Calculated properties

CoAsS [Pca21]
functional: r2SCAN meta-GGA
C44: 103 GPa
C55: 101 GPa
C66: 104 GPa

monoclinic LaAs3S6 [P2_1/m, No. 11]
functional: r²SCAN+rVV10
NN As–S separation: 2.25 Å
NN La–S separation: 2.89 Å

monoclinic copper(II) oxide
functional: r²SCAN+U+rVV10
crystal density: 6.46 g/cm3
experiment: density 6.5 g/cm³ (tenorite, mineral specific gravity)

tetragonal intermetallic RuSn2 [I4/mcm, No. 140], ruthenium 3d5/2 core state
functional: HSE06 hybrid DFT
core-level binding energy referenced to the Fermi level: 277.24 eV

tetragonal intermetallic YCu2Zn2 [I4/mmm, No. 139]
functional: r2SCAN meta-GGA
Vzz(Y): 6.09 ×10²¹ V/m²
asymmetry parameter η of the Y EFG tensor: 0.00
Vzz(Cu): -2.40 ×10²¹ V/m²
asymmetry parameter η of the Cu EFG tensor: 0.00
abs(CQ) for Cu: 12.8 MHz
Cu NQR frequency ν_NQR (highest line): 6.38 MHz

monoclinic KNaTl2Cl4 (potassium sodium thallium chloride) [P2/m, No. 10]
functional: r²SCAN+rVV10 shifted to the HSE06 gap
refractive index nb at 589 nm: 1.88
refractive index na at 589 nm: 1.88
refractive index at 589 nm normal to the ab plane: 1.92

tetragonal triiron aluminide [I4/mmm, No. 139]
functional: r2SCAN meta-GGA
on-site magnetic moment m_Al: -0.14 Bohr magnetons

trigonal Zr5Te6 (zirconium telluride) [P-3m1, No. 164], Sb dopant on a Zr site (site 1 of 4), 1 out of 15
functional: r2SCAN meta-GGA
a-axis lattice constant: 12.05 Å
unit-cell edge length c: 7.108 Å
average nearest-neighbor distance at the 6-coordinate dopant site: 3.040 Å
ΔV_atom/V_atom: 2.969 %

rhombohedral intermetallic Cd2RuZn3 [R-3m, No. 166]
functional: WC
average DOS within approximately ±0.4 eV of the Fermi level: 0.397 states/eV per atom

W5Si3-type pentavanadium trisilicide, single iron impurity atom
functional: r2SCAN meta-GGA
remark: it replaces V
solution energy referenced to the solute chemical potential at saturation: 0.18 eV
change in volume on solute incorporation: -2.4 Å³ per solute atom
solute magnetic moment: 2.1 Bohr magnetons

monoclinic HfO2 [P21/c], C on O's site next to interstitial H
functional: HSE06 hybrid DFT
remark: C_O–H_i(+5) may not be converged
charge-state transition level (+5/+3) referenced to the VBM: 2.05 eV
charge-state transition level (+5/+3) under the CBM: 3.63 eV

tetragonal BaLa2Cr2O7 (barium lanthanum chromium oxide) [I4/mmm, No. 139], absolute temperature 600 K
functional: r²SCAN+U
lattice thermal conductivity (κl) along [100]: 3.6 W m⁻¹ K⁻¹
κ_lat (b axis): 3.6 W m⁻¹ K⁻¹
LTC along the c-axis: 3.2 W m⁻¹ K⁻¹

YAl3C3 [P63/mmc]
functional: HSE06 + SOC
intrinsic Seebeck coefficient at room temperature with DOS scattering: 322 uV/K
intrinsic Seebeck coefficient at 600 K with DOS scattering: 124 uV/K
intrinsic Seebeck coefficient at 900 K with DOS scattering: 44 uV/K

LiNbO3-type zinc metatitanate [R3c, No. 161], Co dopant on a Zn site
functional: r²SCAN with HSE06 band edges
remark: further charges may be stable
charge-state transition level (+3/+2) referenced to the VBM: 0.69 eV
charge-state transition level (+3/+2) under the CBM: 3.88 eV
charge-state transition level (+2/+1) referenced to the VBM: 1.13 eV
charge-state transition level (+2/+1) under the CBM: 3.44 eV
charge-state transition level (+1/0) referenced to the VBM: 2.15 eV
charge-state transition level (+1/0) under the CBM: 2.42 eV

Pb4MgSe5 [R-3m]
functional: PET-OMAD-S (machine-learned potential)
softest optical mode frequency at q = 0 (negative if unstable): 32.10 cm⁻¹

rhombohedral Li7TaO6 (lithium tantalum oxide) [R3, No. 146], Li interstitial, defect formation energy minimized over growth conditions
functional: r²SCAN with HSE06 band edges
remark: further charges may be stable
E_form (EF at midgap): -1.24 eV

cubic intermetallic HfTaFeCo [F-43m, No. 216]
functional: r2SCAN meta-GGA
real part of the dielectric function at 633 nm: 8.3
imaginary relative permittivity (2nk) at 633 nm: 23

Kr [Fm-3m], +3% biaxial strain in the (111) plane, other dimensions held
functional: SCAN
CBM effective mass: 0.54 m_e
experiment: unstrained Kr (solid, Fm-3m): electron mass 0.5 m_e (from Wannier series of methyl iodide impurity, impurity absorption spectra)

Ca2ScGaS5 [Cmc21], holes
functional: HSE06 + SOC
Seebeck coefficient at 900 K and a carrier concentration of 1e+18 cm⁻³: 718 uV/K
Seebeck coefficient at 900 K and a carrier concentration of 1e+19 cm⁻³: 520 uV/K
Seebeck coefficient at 900 K and a carrier concentration of 1e+20 cm⁻³: 326 uV/K
Seebeck coefficient at 900 K and a carrier concentration of 1e+21 cm⁻³: 154 uV/K

MnHf3Te8 [R-3m]
functional: r²SCAN+rVV10
Mn 3d PDOS at EF (states/eV/Mn atom): 0.33
Hf 5d PDOS at EF (states/eV/Hf atom): 0.17
Te 5s PDOS at EF (states/eV/Te atom): 0.004
Te 5p PDOS at EF (states/eV/Te atom): 0.32

monoclinic FeCr2Te4 (iron chromium telluride) [C2/m, No. 12]
functional: r2SCAN meta-GGA
cell volume per atom: 24.4 A^3/atom

monoclinic intermetallic Ca4Au2Bi5 [P2/m, No. 10]
functional: r²SCAN+rVV10
calculated E_gap: 0.00 eV

amorphous Al0.6Hf0.4O1.7
functional: r²SCAN+rVV10
remark: a learned potential made the glass
mass per unit volume: 6.220 g/cm3
Young modulus: 161.307 GPa
mean cationic coordination number ⟨CN⟩: 5.382
bond length averaged over all bonds: 1.955 Å
energy of formation from the elements: -3.444 eV atom⁻¹

tetragonal YPd2Si2 (yttrium palladium silicide) [I4/mmm, No. 139]
functional: r2SCAN meta-GGA
Vzz(Y): -0.02 ×10²¹ V/m²
Vzz(Si): 0.68 ×10²¹ V/m²
asymmetry parameter η of the Si EFG tensor: 0.00